{"compound": "YAlC", "space_group": "Cmcm", "method": "HSE06 with spin–orbit coupling", "relaxation-time-normalized electrical conductivity of the undoped crystal parallel to the a axis at 300 K [×10¹⁸ per Ω m s]": 110, "relaxation-time-normalized electrical conductivity of the undoped crystal parallel to the a axis at 600 K [×10¹⁸ per Ω m s]": 100, "relaxation-time-normalized electrical conductivity of the undoped crystal parallel to the a axis at 900 K [×10¹⁸ per Ω m s]": 100, "ratio of b-axis electrical conductivity to relaxation time at 300 K without doping [×10¹⁸ per Ω m s]": 130, "ratio of b-axis electrical conductivity to relaxation time at 600 K without doping [×10¹⁸ per Ω m s]": 130, "ratio of b-axis electrical conductivity to relaxation time at 900 K without doping [×10¹⁸ per Ω m s]": 130}
{"compound": "BaSr₂Sb₂", "space_group": "P3̄m1, trigonal", "method": "r2SCAN with spin–orbit coupling", "remark": "The undoped crystal's own electrons and holes change the coefficient by 10 μV/K or more up to 10¹⁸ per cm³ at 900 K, and the second set's often at heavier doping and lower temperature too. Those values hang on the gap, and on giving electrons and holes the same relaxation time. r2SCAN usually makes a gap too narrow. HSE06 gives these bands a gap of 1.58 eV", "relaxation-time-normalized electrical conductivity of the undoped crystal parallel to the a axis at 900 K [×10¹⁸ per Ω m s]": 0.0019, "σ_c/τ (undoped, 900 K) [×10¹⁸ per Ω m s]": 0.0028}
{"compound": "Ag₂HgSiSeS₃", "space_group": "Cm, monoclinic", "method": "HSE06 with spin–orbit coupling", "σ/τ (undoped, best-conducting axis, 900 K) [×10¹⁸ per Ω m s]": 0.0022, "undoped electrical conductivity over relaxation time along the second principal axis at 900 K [×10¹⁸ per Ω m s]": 0.0021, "lowest principal conductivity over scattering time at 900 K without doping [×10¹⁸ per Ω m s]": 0.0012}
{"compound": "Sr₃Zn₂P₄", "space_group": "C2/m, monoclinic", "method": "r2SCAN with spin–orbit coupling", "remark": "The undoped crystal's own electrons and holes change the coefficient by 10 μV/K or more up to 10²⁰ per cm³ at 300 K, up to 10²⁰ at 600 K and up to 10²⁰ at 900 K, and the second set's often at heavier doping and lower temperature too. Those values, of which some even have their sign reversed, hang on the overlap, and on giving electrons and holes the same relaxation time. r2SCAN can close a real gap. HSE06 gives these bands a gap of 0.26 eV", "intrinsic electrical conductivity divided by the relaxation time at 300 K [×10¹⁸ per Ω m s]": 6.6, "intrinsic electrical conductivity divided by the relaxation time at 600 K [×10¹⁸ per Ω m s]": 9.9, "intrinsic electrical conductivity divided by the relaxation time at 900 K [×10¹⁸ per Ω m s]": 13}
{"compound": "IrSbSe4", "space_group": "C2/m", "method": "HSE06 with spin–orbit coupling", "intrinsic electrical conductivity divided by the relaxation time at 600 K [×10¹⁸ per Ω m s]": 0.00098, "intrinsic electrical conductivity divided by the relaxation time at 900 K [×10¹⁸ per Ω m s]": 0.040}
{"compound": "wurtz-stannite Ag₂CdGeS₄", "method": "r2SCAN with spin–orbit coupling", "remark": "The undoped crystal's own electrons and holes change the coefficient by 10 μV/K or more up to 10¹⁸ per cm³ at 900 K, and the second set's often at heavier doping and lower temperature too. Those values hang on the gap, and on giving electrons and holes the same relaxation time. r2SCAN usually makes a gap too narrow. HSE06 gives these bands a gap of 1.75 eV", "intrinsic electrical conductivity divided by the relaxation time at 600 K [×10¹⁸ per Ω m s]": 0.00015, "intrinsic electrical conductivity divided by the relaxation time at 900 K [×10¹⁸ per Ω m s]": 0.0094}
{"compound": "Ag₂HgSnSe₂S₂", "space_group": "C2, monoclinic", "method": "r2SCAN with spin–orbit coupling", "remark": "The undoped crystal's own electrons and holes change the coefficient by 10 μV/K or more up to 10¹⁸ per cm³ at 300 K, up to 10¹⁹ at 600 K and up to 10²⁰ at 900 K, and the second set's often at heavier doping and lower temperature too. Those values, of which some even have their sign reversed, hang on the gap, and on giving electrons and holes the same relaxation time. r2SCAN usually makes a gap too narrow. HSE06 gives these bands a gap of 0.74 eV", "intrinsic electrical conductivity divided by the relaxation time at 300 K [×10¹⁸ per Ω m s]": 0.027, "intrinsic electrical conductivity divided by the relaxation time at 600 K [×10¹⁸ per Ω m s]": 0.51, "intrinsic electrical conductivity divided by the relaxation time at 900 K [×10¹⁸ per Ω m s]": 1.6}
{"compound": "Zr₃Pd₄Bi₄", "space_group": "I4̄2m, tetragonal", "method": "HSE06 with spin–orbit coupling", "intrinsic electrical conductivity divided by the relaxation time at 300 K [×10¹⁸ per Ω m s]": 5.4e-05, "intrinsic electrical conductivity divided by the relaxation time at 600 K [×10¹⁸ per Ω m s]": 0.029, "intrinsic electrical conductivity divided by the relaxation time at 900 K [×10¹⁸ per Ω m s]": 0.32}
{"compound": "niobium oxydiiodide", "space_group": "C2, monoclinic", "method": "r2SCAN with spin–orbit coupling", "remark": "The undoped crystal's own electrons and holes change the coefficient by 10 μV/K or more up to 10¹⁹ per cm³ at 900 K, and the second set's often at heavier doping and lower temperature too. Those values, of which some even have their sign reversed, hang on the gap, and on giving electrons and holes the same relaxation time. r2SCAN usually makes a gap too narrow. HSE06 gives these bands a gap of 1.61 eV", "intrinsic electrical conductivity divided by the relaxation time at 600 K [×10¹⁸ per Ω m s]": 0.00072, "intrinsic electrical conductivity divided by the relaxation time at 900 K [×10¹⁸ per Ω m s]": 0.033}
{"compound": "BaPdTe", "space_group": "I4₁md, tetragonal", "method": "r2SCAN with spin–orbit coupling", "remark": "The undoped crystal's own electrons and holes change the coefficient by 10 μV/K or more up to 10¹⁸ per cm³ at 600 K and up to 10¹⁹ at 900 K, and the second set's often at heavier doping and lower temperature too. Those values hang on the gap, and on giving electrons and holes the same relaxation time. r2SCAN usually makes a gap too narrow. HSE06 gives these bands a gap of 1.08 eV", "relaxation-time-normalized electrical conductivity of the undoped crystal parallel to the a axis at 600 K [×10¹⁸ per Ω m s]": 0.020, "relaxation-time-normalized electrical conductivity of the undoped crystal parallel to the a axis at 900 K [×10¹⁸ per Ω m s]": 0.36, "σ_c/τ (undoped, 600 K) [×10¹⁸ per Ω m s]": 0.045, "σ_c/τ (undoped, 900 K) [×10¹⁸ per Ω m s]": 0.63}
{"compound": "Cu₂InGaO₄", "space_group": "P3̄m1, trigonal", "method": "r2SCAN with spin–orbit coupling", "remark": "The undoped crystal's own electrons and holes change the coefficient by 10 μV/K or more up to 10¹⁸ per cm³ at 600 K and up to 10¹⁹ at 900 K, and the second set's often at heavier doping and lower temperature too. Those values, of which some even have their sign reversed, hang on the gap, and on giving electrons and holes the same relaxation time. r2SCAN usually makes a gap too narrow. HSE06 gives these bands a gap of 1.86 eV", "relaxation-time-normalized electrical conductivity of the undoped crystal parallel to the a axis at 600 K [×10¹⁸ per Ω m s]": 0.0080, "relaxation-time-normalized electrical conductivity of the undoped crystal parallel to the a axis at 900 K [×10¹⁸ per Ω m s]": 0.17, "σ_c/τ (undoped, 600 K) [×10¹⁸ per Ω m s]": 0.0067, "σ_c/τ (undoped, 900 K) [×10¹⁸ per Ω m s]": 0.14}
{"compound": "Li₇Sn₂", "space_group": "Cmmm, orthorhombic", "method": "HSE06 with spin–orbit coupling", "σ_c/τ (undoped, 300 K) [×10¹⁸ per Ω m s]": 270, "σ_c/τ (undoped, 600 K) [×10¹⁸ per Ω m s]": 270, "σ_c/τ (undoped, 900 K) [×10¹⁸ per Ω m s]": 270}
{"compound": "Zr3Ni2Pd2Sb4", "space_group": "Pm", "method": "r2SCAN with spin–orbit coupling", "remark": "The undoped crystal's own electrons and holes change the coefficient by 10 μV/K or more up to 10²¹ per cm³ at 300 K, up to 10²¹ at 600 K and up to 10²¹ at 900 K, and the second set's often at heavier doping and lower temperature too. Those values, of which some even have their sign reversed, hang on the overlap, and on giving electrons and holes the same relaxation time. HSE06 gives these bands no gap", "lowest principal conductivity over scattering time at 300 K without doping [×10¹⁸ per Ω m s]": 13, "lowest principal conductivity over scattering time at 600 K without doping [×10¹⁸ per Ω m s]": 15, "lowest principal conductivity over scattering time at 900 K without doping [×10¹⁸ per Ω m s]": 17}
{"compound": "Ag2TeS", "space_group": "Cmc21", "method": "HSE06 with spin–orbit coupling", "σ_c/τ (undoped, 300 K) [×10¹⁸ per Ω m s]": 5.4, "σ_c/τ (undoped, 600 K) [×10¹⁸ per Ω m s]": 7.3, "σ_c/τ (undoped, 900 K) [×10¹⁸ per Ω m s]": 10}
{"compound": "AuAlTe₂", "space_group": "Ibam, orthorhombic", "method": "HSE06 with spin–orbit coupling", "relaxation-time-normalized electrical conductivity of the undoped crystal parallel to the a axis at 900 K [×10¹⁸ per Ω m s]": 0.00059, "ratio of b-axis electrical conductivity to relaxation time at 900 K without doping [×10¹⁸ per Ω m s]": 0.00057, "σ_c/τ (undoped, 900 K) [×10¹⁸ per Ω m s]": 0.0011}
{"compound": "NiSiTe", "space_group": "Pca2₁, orthorhombic", "method": "r2SCAN with spin–orbit coupling", "remark": "The undoped crystal's own electrons and holes change the coefficient by 10 μV/K or more up to 10²¹ per cm³ at 300 K, up to 10²¹ at 600 K and up to 10²¹ at 900 K, and the second set's often at heavier doping and lower temperature too. Those values hang on the overlap, and on giving electrons and holes the same relaxation time. r2SCAN can close a real gap. HSE06 gives these bands no gap", "intrinsic electrical conductivity divided by the relaxation time at 300 K [×10¹⁸ per Ω m s]": 44, "intrinsic electrical conductivity divided by the relaxation time at 600 K [×10¹⁸ per Ω m s]": 49, "intrinsic electrical conductivity divided by the relaxation time at 900 K [×10¹⁸ per Ω m s]": 56}
{"compound": "BaAg2SiSe4", "space_group": "I-42m", "method": "HSE06 with spin–orbit coupling", "relaxation-time-normalized electrical conductivity of the undoped crystal parallel to the a axis at 600 K [×10¹⁸ per Ω m s]": 2.2e-05, "relaxation-time-normalized electrical conductivity of the undoped crystal parallel to the a axis at 900 K [×10¹⁸ per Ω m s]": 0.0020, "σ_c/τ (undoped, 600 K) [×10¹⁸ per Ω m s]": 1.2e-05, "σ_c/τ (undoped, 900 K) [×10¹⁸ per Ω m s]": 0.0011}
{"compound": "molybdenum sulfoselenide", "space_group": "P3̄m1, trigonal", "method": "r2SCAN with spin–orbit coupling", "remark": "The undoped crystal's own electrons and holes change the coefficient by 10 μV/K or more up to 10¹⁹ per cm³ at 900 K, and the second set's often at heavier doping and lower temperature too. Those values hang on the gap, and on giving electrons and holes the same relaxation time. r2SCAN usually makes a gap too narrow. HSE06 gives these bands a gap of 1.29 eV", "relaxation-time-normalized electrical conductivity of the undoped crystal parallel to the a axis at 600 K [×10¹⁸ per Ω m s]": 0.0029, "relaxation-time-normalized electrical conductivity of the undoped crystal parallel to the a axis at 900 K [×10¹⁸ per Ω m s]": 0.084, "σ_c/τ (undoped, 600 K) [×10¹⁸ per Ω m s]": 0.0013, "σ_c/τ (undoped, 900 K) [×10¹⁸ per Ω m s]": 0.031}
{"compound": "chalcopyrite BeSnP₂", "method": "HSE06 with spin–orbit coupling", "relaxation-time-normalized electrical conductivity of the undoped crystal parallel to the a axis at 900 K [×10¹⁸ per Ω m s]": 0.00053, "σ_c/τ (undoped, 900 K) [×10¹⁸ per Ω m s]": 0.00024}
{"compound": "BaPdSi", "space_group": "P2₁3, cubic", "method": "HSE06 with spin–orbit coupling", "intrinsic electrical conductivity divided by the relaxation time at 300 K [×10¹⁸ per Ω m s]": 120, "intrinsic electrical conductivity divided by the relaxation time at 600 K [×10¹⁸ per Ω m s]": 120, "intrinsic electrical conductivity divided by the relaxation time at 900 K [×10¹⁸ per Ω m s]": 120}
{"compound": "CrVO4-type thallic phosphate", "method": "r2SCAN with spin–orbit coupling", "relaxation-time-normalized electrical conductivity of the undoped crystal parallel to the a axis at 900 K [×10¹⁸ per Ω m s]": 0.00089, "ratio of b-axis electrical conductivity to relaxation time at 900 K without doping [×10¹⁸ per Ω m s]": 0.0010, "σ_c/τ (undoped, 900 K) [×10¹⁸ per Ω m s]": 0.0010}
{"compound": "ZrCuSiP", "space_group": "P4/nmm", "method": "HSE06 with spin–orbit coupling", "relaxation-time-normalized electrical conductivity of the undoped crystal parallel to the a axis at 300 K [×10¹⁸ per Ω m s]": 310, "relaxation-time-normalized electrical conductivity of the undoped crystal parallel to the a axis at 600 K [×10¹⁸ per Ω m s]": 300, "relaxation-time-normalized electrical conductivity of the undoped crystal parallel to the a axis at 900 K [×10¹⁸ per Ω m s]": 300, "σ_c/τ (undoped, 300 K) [×10¹⁸ per Ω m s]": 97, "σ_c/τ (undoped, 600 K) [×10¹⁸ per Ω m s]": 97, "σ_c/τ (undoped, 900 K) [×10¹⁸ per Ω m s]": 99}
{"compound": "AgBiO2", "space_group": "P21/m", "method": "r2SCAN with spin–orbit coupling", "intrinsic electrical conductivity divided by the relaxation time at 900 K [×10¹⁸ per Ω m s]": 0.0012}
{"compound": "carbon", "space_group": "R3̄m, rhombohedral", "method": "r2SCAN with spin–orbit coupling", "remark": "The undoped crystal's own electrons and holes change the coefficient by 10 μV/K or more up to 10²⁰ per cm³ at 300 K, up to 10²⁰ at 600 K and up to 10²⁰ at 900 K, and the second set's often at heavier doping and lower temperature too. Those values, of which some even have their sign reversed, hang on the overlap, and on giving electrons and holes the same relaxation time. r2SCAN can close a real gap. HSE06 gives these bands no gap", "intrinsic electrical conductivity divided by the relaxation time at 300 K [×10¹⁸ per Ω m s]": 17, "intrinsic electrical conductivity divided by the relaxation time at 600 K [×10¹⁸ per Ω m s]": 26, "intrinsic electrical conductivity divided by the relaxation time at 900 K [×10¹⁸ per Ω m s]": 33}